First-principles data

[DFT-r2SCAN] orthorhombic Y₄SnGeN (space group Cmcm): E_hull = 93 meV/atom, energy of cohesion = 5.19 eV atom⁻¹, D(E_F) = 0.69 per eV per atom, Sommerfeld parameter γ from the bare DOS at E_F = 11.41 mJ/(mol K²), volumetric mass density = 5.55 g/cm³, formation energy with SOC = -1.136 eV atom⁻¹
[DFT-r2SCAN] tetragonal SrAg₃Ge (space group P4/nmm): E_hull = 52 meV/atom, energy of cohesion = 3.12 eV atom⁻¹, D(E_F) = 0.41 per eV per atom, Sommerfeld parameter γ from the bare DOS at E_F = 4.75 mJ/(mol K²), volumetric mass density = 7.21 g/cm³
[DFT-r2SCAN] orthorhombic Ti₆WAl₅ (space group Cmmm): E_hull = 40 meV/atom, energy of cohesion = 4.86 eV atom⁻¹, D(E_F) = 0.86 per eV per atom, Sommerfeld parameter γ from the bare DOS at E_F = 24.2 mJ/(mol K²), volumetric mass density = 5.22 g/cm³, formation energy with SOC = -0.351 eV atom⁻¹
[DFT-r2SCAN] monoclinic Ag₅AuZn₄ (space group C2/m): E_hull = 88 meV/atom, energy of cohesion = 2.36 eV atom⁻¹, D(E_F) = 0.25 per eV per atom, Sommerfeld parameter γ from the bare DOS at E_F = 5.8 mJ/(mol K²), volumetric mass density = 9.94 g/cm³, formation energy with SOC = -0.001 eV atom⁻¹
[DFT-r2SCAN] orthorhombic Y₂CuSi₃ (space group Fmmm): E_hull = 0.0 meV/atom, energy of cohesion = 5.16 eV atom⁻¹, D(E_F) = 0.26 per eV per atom, Sommerfeld parameter γ from the bare DOS at E_F = 3.72 mJ/(mol K²), volumetric mass density = 4.83 g/cm³
[DFT-r2SCAN] hexagonal SmPtSn (space group P6̄2m) (remark: 4f levels left out): E_hull = 0.0 meV/atom, D(E_F) = 0.29 per eV per atom, Sommerfeld parameter γ from the bare DOS at E_F = 2.04 mJ/(mol K²), volumetric mass density = 11.48 g/cm³, formation energy with SOC = -1.157 eV atom⁻¹
[DFT-r2SCAN] Mg4AuSn3 (space group P4/mmm): E_hull = 116 meV/atom, energy of cohesion = 2.71 eV atom⁻¹, D(E_F) = 0.35 per eV per atom, Sommerfeld parameter γ from the bare DOS at E_F = 6.48 mJ/(mol K²), volumetric mass density = 6.14 g/cm³, formation energy with SOC = -0.209 eV atom⁻¹
[r2SCAN+rVV10] hexagonal Y₅CuBi₃ (space group P6̄2m): E_hull = 38 meV/atom, energy of cohesion = 4.51 eV atom⁻¹, D(E_F) = 0.71 per eV per atom, Sommerfeld parameter γ from the bare DOS at E_F = 15.12 mJ/(mol K²), volumetric mass density = 7.92 g/cm³, formation energy with SOC = -0.763 eV atom⁻¹
[DFT-r2SCAN] orthorhombic ZrIr₄Si₂ (space group Pnma): E_hull = 22 meV/atom, energy of cohesion = 7.09 eV atom⁻¹, D(E_F) = 0.47 per eV per atom, Sommerfeld parameter γ from the bare DOS at E_F = 7.70 mJ/(mol K²), volumetric mass density = 14.95 g/cm³, formation energy with SOC = -0.847 eV atom⁻¹
[r2SCAN+rVV10] K4La3PaS8 (space group R-3m): E_hull = 31 meV/atom, energy of cohesion = 5.06 eV atom⁻¹, D(E_F) = 0.45 per eV per atom, Sommerfeld parameter γ from the bare DOS at E_F = 17.0 mJ/(mol K²), volumetric mass density = 3.93 g/cm³, formation energy with SOC = -2.071 eV atom⁻¹
[DFT-r2SCAN] tetragonal VMnRh₄Ga₂ (space group P4/mmm): E_hull = 0.0 meV/atom, energy of cohesion = 5.08 eV atom⁻¹, D(E_F) = 0.36 per eV per atom, Sommerfeld parameter γ from the bare DOS at E_F = 6.80 mJ/(mol K²), volumetric mass density = 9.97 g/cm³
[DFT-r2SCAN] tetragonal CaHfZn₂ (space group P4/mmm): E_hull = 63 meV/atom, energy of cohesion = 3.04 eV atom⁻¹, D(E_F) = 0.38 per eV per atom, Sommerfeld parameter γ from the bare DOS at E_F = 3.56 mJ/(mol K²), volumetric mass density = 7.11 g/cm³, formation energy with SOC = -0.194 eV atom⁻¹
[r2SCAN+rVV10] rhombohedral LiSn₃I₈ (space group R3̄m): E_hull = 21 meV/atom, energy of cohesion = 2.59 eV atom⁻¹, D(E_F) = 0.74 per eV per atom, Sommerfeld parameter γ from the bare DOS at E_F = 21.1 mJ/(mol K²), volumetric mass density = 5.06 g/cm³, formation energy with SOC = -0.603 eV atom⁻¹
[DFT-r2SCAN] orthorhombic HfMnCo (space group Imma): E_hull = 20 meV/atom, energy of cohesion = 5.06 eV atom⁻¹, D(E_F) = 0.66 per eV per atom, Sommerfeld parameter γ from the bare DOS at E_F = 4.62 mJ/(mol K²), volumetric mass density = 11 g/cm³, formation energy with SOC = -0.295 eV atom⁻¹
[DFT-r2SCAN] tetragonal NbV₂Ga (space group P4/mmm): E_hull = 30 meV/atom, energy of cohesion = 4.91 eV atom⁻¹, D(E_F) = 0.27 per eV per atom, Sommerfeld parameter γ from the bare DOS at E_F = 2.56 mJ/(mol K²), volumetric mass density = 7.23 g/cm³
[DFT-r2SCAN] Sr10Pd (space group C2/m): E_hull = 0.0 meV/atom, energy of cohesion = 2.16 eV atom⁻¹, D(E_F) = 0.58 per eV per atom, Sommerfeld parameter γ from the bare DOS at E_F = 15.1 mJ/(mol K²), volumetric mass density = 2.83 g/cm³
[DFT-r2SCAN] orthorhombic Sr₃In₉Al₂ (space group Immm): E_hull = 57 meV/atom, energy of cohesion = 2.80 eV atom⁻¹, D(E_F) = 0.36 per eV per atom, Sommerfeld parameter γ from the bare DOS at E_F = 12.0 mJ/(mol K²), volumetric mass density = 5.91 g/cm³
[DFT-r2SCAN] NiPd6In (space group P4/mmm): E_hull = 57 meV/atom, energy of cohesion = 4.17 eV atom⁻¹, D(E_F) = 1.00 per eV per atom, Sommerfeld parameter γ from the bare DOS at E_F = 18.80 mJ/(mol K²), volumetric mass density = 11.21 g/cm³
[DFT-r2SCAN] tetragonal BaCu₅AgP₂ (space group P4/mmm): E_hull = 17 meV/atom, energy of cohesion = 3.83 eV atom⁻¹, D(E_F) = 0.21 per eV per atom, Sommerfeld parameter γ from the bare DOS at E_F = 4.41 mJ/(mol K²), volumetric mass density = 6.88 g/cm³
[DFT-r2SCAN] Ni6AlSn (space group P4/mmm): E_hull = 12 meV/atom, energy of cohesion = 4.61 eV atom⁻¹, D(E_F) = 0.41 per eV per atom, Sommerfeld parameter γ from the bare DOS at E_F = 7.76 mJ/(mol K²), volumetric mass density = 8.78 g/cm³, formation energy with SOC = -0.267 eV atom⁻¹
[DFT-r2SCAN] rhombohedral Li₃Pa₃USe₈ (space group R3̄m): E_hull = 50 meV/atom, energy of cohesion = 4.84 eV atom⁻¹, D(E_F) = 0.37 per eV per atom, Sommerfeld parameter γ from the bare DOS at E_F = 13.2 mJ/(mol K²), volumetric mass density = 6.86 g/cm³, formation energy with SOC = -1.521 eV atom⁻¹
[r2SCAN+rVV10] MgTi8S16 (space group P-3m1): E_hull = 0.0 meV/atom, energy of cohesion = 5.18 eV atom⁻¹, D(E_F) = 0.43 per eV per atom, Sommerfeld parameter γ from the bare DOS at E_F = 25.5 mJ/(mol K²), volumetric mass density = 3.21 g/cm³
[DFT-r2SCAN] tetragonal Fe₄Ir₁₅Pd (space group P4/mmm): E_hull = 65 meV/atom, energy of cohesion = 6.52 eV atom⁻¹, D(E_F) = 0.93 per eV per atom, Sommerfeld parameter γ from the bare DOS at E_F = 44.0 mJ/(mol K²), volumetric mass density = 19.2 g/cm³, formation energy with SOC = -0.046 eV atom⁻¹
[DFT-r2SCAN] rhombohedral CaNi₂Ga (space group R3̄m): E_hull = 8 meV/atom, energy of cohesion = 3.93 eV atom⁻¹, D(E_F) = 0.63 per eV per atom, Sommerfeld parameter γ from the bare DOS at E_F = 5.96 mJ/(mol K²), volumetric mass density = 5.29 g/cm³
[DFT-r2SCAN] tetragonal ScRh₂Si₃ (space group I4/mmm): E_hull = 75 meV/atom, energy of cohesion = 5.66 eV atom⁻¹, D(E_F) = 0.38 per eV per atom, Sommerfeld parameter γ from the bare DOS at E_F = 5.34 mJ/(mol K²), volumetric mass density = 5.83 g/cm³
[DFT-r2SCAN] orthorhombic PtAgAu₁₄ (space group Amm2): E_hull = 11 meV/atom, energy of cohesion = 3.53 eV atom⁻¹, D(E_F) = 0.36 per eV per atom, Sommerfeld parameter γ from the bare DOS at E_F = 13.8 mJ/(mol K²), volumetric mass density = 18.29 g/cm³, formation energy with SOC = -0.003 eV atom⁻¹
[r2SCAN+U] BiCr2WO8 (space group Cmmm): E_hull = 122 meV/atom, D(E_F) = 0.09 per eV per atom, Sommerfeld parameter γ from the bare DOS at E_F = 2.6 mJ/(mol K²), volumetric mass density = 7.56 g/cm³, D(E_F) with spin-orbit interaction = 0.09 per eV per atom
[DFT-r2SCAN] PtAuAl2 (space group P4mm): E_hull = 87 meV/atom, energy of cohesion = 4.78 eV atom⁻¹, D(E_F) = 0.26 per eV per atom, Sommerfeld parameter γ from the bare DOS at E_F = 2.44 mJ/(mol K²), volumetric mass density = 11.75 g/cm³, formation energy with SOC = -0.706 eV atom⁻¹
[DFT-r2SCAN] orthorhombic Nb₄B₃C₂ (space group Cmcm): E_hull = 0.0 meV/atom, energy of cohesion = 7.38 eV atom⁻¹, D(E_F) = 0.18 per eV per atom, Sommerfeld parameter γ from the bare DOS at E_F = 3.87 mJ/(mol K²), volumetric mass density = 7.42 g/cm³
[DFT-r2SCAN] orthorhombic Y₂Rh₂Sb (space group Immm): E_hull = 39 meV/atom, energy of cohesion = 5.32 eV atom⁻¹, D(E_F) = 0.39 per eV per atom, Sommerfeld parameter γ from the bare DOS at E_F = 4.65 mJ/(mol K²), volumetric mass density = 7.95 g/cm³, formation energy with SOC = -0.981 eV atom⁻¹
[r2SCAN+rVV10] orthorhombic ZnTe₅ (space group Cmmm): E_hull = 131 meV/atom, energy of cohesion = 2.41 eV atom⁻¹, D(E_F) = 0.37 per eV per atom, Sommerfeld parameter γ from the bare DOS at E_F = 5.28 mJ/(mol K²), volumetric mass density = 6.54 g/cm³, formation energy with SOC = -0.045 eV atom⁻¹
[DFT-r2SCAN] TaFeNi (space group Imma): E_hull = 81 meV/atom, energy of cohesion = 5.88 eV atom⁻¹, D(E_F) = 1.17 per eV per atom, Sommerfeld parameter γ from the bare DOS at E_F = 8.31 mJ/(mol K²), volumetric mass density = 12.57 g/cm³, formation energy with SOC = -0.125 eV atom⁻¹